Calculated properties

r²SCAN, harmonic gives rhombohedral Ge2Ni3 (R-3m, No. 166) a square root of the one-axis MSD of germanium atoms at 298 K calculated with the r²SCAN functional of 0.0732 Å.